| crystal | symmetry | functional | effective density of valence states at 300 K [per cm³] | distance to the next valence band of its spin [eV] | distance to the valence top of the other spin [eV] |
|---|---|---|---|---|---|
| CdCrF6 | R-3 | r²SCAN+U | 1.1e+21 | 0.00 | 1.28 |
| C$_{12}$H$_{20}$N$_{14}$Ni | P$\bar{1}$ | r²SCAN+rVV10 | 3e+20 | 0.04 | 0.03 |